Within r2SCAN+rVV10, MgCdZn2Se4 in #121 is found to have a u_rms of Se along c at 298 K of 0.106 angstrom and a root-mean-square displacement of selenium perpendicular to the c axis at 298 K of 0.108 angstrom.
An O–Sn defect pair (O_i–Sn_Ga) in monoclinic Ga2O3 was studied in DFT-r2SCAN, where its E_bind (Sn_Ga^• + O_i^• → (Sn_Ga-O_i)^••, > 0 is attractive) equals -0.42 eV and its E_bind (Sn_Ga^• + O_i′′ → (Sn_Ga-O_i)′, > 0 is attractive) equals 1.27 eV.
HfZrPtS6 in Cm was studied in DD-RSH-CAM, where its calculated electronic band gap equals 1.96 eV.
Cu3MgTe4 in #215 was studied in DFT-r2SCAN, where its EFG tensor eigenvalue Vzz for Cu equals -1.30 ×10²¹ V/m², its ηQ(Cu) equals 0.00, its size of the Cu NMR quadrupolar coupling CQ equals 6.90 MHz, its position of the highest-frequency peak in the copper NQR spectrum equals 3.45 MHz, its EFG tensor eigenvalue Vzz for Mg equals 0.00 ×10²¹ V/m² and its EFG tensor eigenvalue Vzz for Te equals -11.5 ×10²¹ V/m².
Within DFT-r2SCAN, Ca2SiO4 in #148 is found to have an enthalpy of formation of -3.25 eV per atom. As measured, Ca2SiO4 (β (larnite), P21/c) has a formation enthalpy of -2255 kJ/mol (298.15 K).
amorphous Ga39Ta33Hf28 oxide was studied in r2SCAN+rVV10 (remark: a learned potential made the glass; this method failed its lab check; its conductivities tend to be low), where its κAF at room temperature equals 0.735 W/(m·K) and its heat diffusivity at room temperature equals 0.309 mm²/s.
Within DFT-PBEsol, Sn on the As site in Pt5NiAs in #47 (1 in every 4 substituted) is found to have an average DOS within approximately ±0.4 eV of the Fermi level of 1.108 states/eV per atom, a total spin moment per cell of 0.000 μ_B and a maximum atom-resolved spin moment of 0.654 μ_B.
Within r2SCAN+U, LiCuZnCrO4 in #10 (remark: the magnetic order is undecided) is found to have a highest magnetic moment on any atom of 2.46 μ_B, a spontaneous magnetization of 0.31 T and an energy advantage of parallel spin alignment over the best alternative arrangement of -29 meV per magnetic atom.
Within DFT-r2SCAN, YMn2Co in #2 is found to have a volume per atom of 17.6 Å³ per atom.
CoBiSb in #31 was studied in DFT-r2SCAN, where its real permittivity ε′ at 633 nm equals 15 and its imaginary relative permittivity (2nk) at 633 nm equals 30.
FrNiAsO4 in R-3 was studied in r2SCAN+U shifted to the HSE06 gap, where its n(E ⊥ c) at 589 nm equals 1.80 and its refractive index for 589 nm light polarised parallel to the c-axis equals 1.78.
TiCu2Al3 in #123 was studied in PET-OMat-S (machine-learned potential), where its elastic constant C44 equals 88.43 GPa, its Poisson's ratio νH in the Hill approximation equals 0.327, its speed of sound (longitudinal, polycrystalline) equals 6.011 km s⁻¹, its polycrystalline shear wave velocity equals 3.048 km s⁻¹ and its elastic Debye temperature θD equals 420.2 K.
Electrons in the conduction band of Na7Al3O8 in #2 was studied in HSE06 + spin-orbit coupling, where its S at carrier concentration 1e+18 cm⁻³ and T = 300 K equals -387 μV/K, its S at carrier concentration 1e+19 cm⁻³ and T = 300 K equals -198 μV/K and its S at carrier concentration 1e+20 cm⁻³ and T = 300 K equals -61 μV/K.
Within DFT-r2SCAN, KZn(CO3)F in #188 is found to have a size of the Zn NMR quadrupolar coupling CQ of 5.61 MHz, a position of the highest-frequency peak in the zinc NQR spectrum of 1.68 MHz, an EFG tensor eigenvalue Vzz for C of 2.84 ×10²¹ V/m², a ηQ(C) of 0.00, an EFG tensor eigenvalue Vzz for O of 12.5 ×10²¹ V/m² and a ηQ(O) of 0.54.
Sb2Te2Se/WSe2 bilayer was studied in r2SCAN+rVV10, where its interlayer binding energy per unit area equals 15.9 meV Å⁻², its interlayer distance equals 3.65 angstrom and its interface dipole barrier equals 0.0295 eV.
NaCd2MnBr8 in #10 was studied in r2SCAN+U+rVV10 shifted to the HSE06 gap, where its refractive index along the b axis at 589 nm equals 1.93, its n(589 nm) at 39° from c equals 1.95 and its 589 nm refractive index along an indicatrix axis inclined at 41° to a equals 2.23.
RbClF in I4/mmm was studied in DFT-PBEsol, where its lowest optical phonon frequency at Γ (imaginary shown as negative) equals 45.50 1/cm, its average high-frequency dielectric constant equals 2.678, its long-wavelength index of refraction (isotropic average) equals 1.636 and its ne − no equals 0.448.
YGe(010) deposited on VIr3(110) was studied in r2SCAN+rVV10, where its interfacial work of separation equals 4.24 J/m2, its shortest nearest-neighbour distance across the interface equals 2.49 angstrom and its contact potential difference equals -2.12 eV.
BiCdSe2Cl in #12 was studied in r2SCAN+rVV10, where its average Bader volume of Bi equals 24.8 Å3, its average Bader volume of Cd equals 17.3 Å3, its average Bader volume of Se equals 29.3 Å3 and its average Bader volume of Cl equals 30.6 Å3.
Within EAM (force field), gamma-TiCu in P4/nmm (+1.5% biaxial strain in the (110) plane) is found to have a lowest optical phonon frequency at Γ (imaginary shown as negative) of 153.2 1/cm.
Within DFT-HSE06, C on O's site in amorphous TiO2 (mean over sites) (remark: this method failed its lab check; a learned potential made the glass) is found to have a (+/0) level relative to the valence band maximum of 3.15 eV, a (+/0) level's depth below the conduction band minimum of 1.09 eV, a (2+/0) level relative to the valence band maximum of 3.28 eV and a (2+/0) level's depth below the conduction band minimum of 0.96 eV.
Antisite Sb on the Bi sublattice in Bi3SbO7 in #2 (atomic position 2i: 0.26, 0.5, 0.88) was studied in DFT-HSE06 (remark: further charges may be stable), where its (2+/0) level relative to the valence band maximum equals 1.16 eV and its (2+/0) level's depth below the conduction band minimum equals 2.37 eV.
amorphous Al85Si15 oxide was studied in r2SCAN+rVV10 (remark: a learned potential made the glass), where its density ρ equals 3.058 g/cc, its elastic modulus (E) equals 140.975 GPa, its average number of nearest neighbors per cation equals 4.538, its avg. bond length equals 1.789 angstrom and its formation energy E_f equals -3.167 eV per atom.
Within r2SCAN+U, cubic perovskite RbUO3 is found to have a density ρ of 7.57 g/cc and a formation energy with respect to competing phases of -60 meV atom⁻¹.